First-principles data

According to r2SCAN, NaPdNp2Se4 in Cmcm has a Pd 4d PDOS at E$_{F}$ (states/eV/Pd atom) of 0.70, a Np 6d PDOS at E$_{F}$ (states/eV/Np atom) of 0.14, a Np 5f PDOS at E$_{F}$ (states/eV/Np atom) of 0.65 and a Se 4p PDOS at E$_{F}$ (states/eV/Se atom) of 0.26.
According to r2SCAN, ordered CaIn$_{0.8}$Ga$_{0.2}$ in No. 123 has a Ca 3d PDOS at E$_{F}$ (states/eV/Ca atom) of 0.31, an In 5s PDOS at E$_{F}$ (states/eV/In atom) of 0.045, an In 5p PDOS at E$_{F}$ (states/eV/In atom) of 0.47, a Ga 4s PDOS at E$_{F}$ (states/eV/Ga atom) of 0.042 and a Ga 4p PDOS at E$_{F}$ (states/eV/Ga atom) of 0.50.
At the r2SCAN level, Cs$_{3}$Pb$_{4}$F$_{12}$ in No. 229 shows a Pb 6s PDOS at E$_{F}$ (states/eV/Pb atom) of 0.29, a Pb 6p PDOS at E$_{F}$ (states/eV/Pb atom) of 0.028 and a F 2p PDOS at E$_{F}$ (states/eV/F atom) of 0.13.
According to r2SCAN, La3MgAl2 in P-3m1 has a La 5d PDOS at E$_{F}$ (states/eV/La atom) of 0.74, a La 4f PDOS at E$_{F}$ (states/eV/La atom) of 0.084 and an Al 3p PDOS at E$_{F}$ (states/eV/Al atom) of 0.31.
At the r2SCAN level, La$_{6}$CoZnIn$_{2}$ in No. 148 shows a La 5d PDOS at E$_{F}$ (states/eV/La atom) of 0.66, a La 4f PDOS at E$_{F}$ (states/eV/La atom) of 0.075, a Co 3d PDOS at E$_{F}$ (states/eV/Co atom) of 0.43, a Zn 3d PDOS at E$_{F}$ (states/eV/Zn atom) of 0.011, an In 5s PDOS at E$_{F}$ (states/eV/In atom) of 0.022 and an In 5p PDOS at E$_{F}$ (states/eV/In atom) of 0.22.
At the r2SCAN level, ScTiNi$_{4}$ in No. 216 shows a Sc 3d PDOS at E$_{F}$ (states/eV/Sc atom) of 0.59, a Ti 3d PDOS at E$_{F}$ (states/eV/Ti atom) of 1.04 and a Ni 3d PDOS at E$_{F}$ (states/eV/Ni atom) of 0.58.
According to r2SCAN, LaIr4Sn6 in I-42m has a La 5d PDOS at E$_{F}$ (states/eV/La atom) of 0.33, a La 4f PDOS at E$_{F}$ (states/eV/La atom) of 0.064, an Ir 5d PDOS at E$_{F}$ (states/eV/Ir atom) of 0.33, a Sn 5s PDOS at E$_{F}$ (states/eV/Sn atom) of 0.031 and a Sn 5p PDOS at E$_{F}$ (states/eV/Sn atom) of 0.22.
At the r2SCAN level, Heusler Ni$_{2}$HfAl shows a Ni 3d PDOS at E$_{F}$ (states/eV/Ni atom) of 0.70, a Hf 5d PDOS at E$_{F}$ (states/eV/Hf atom) of 0.72 and an Al 3p PDOS at E$_{F}$ (states/eV/Al atom) of 0.36.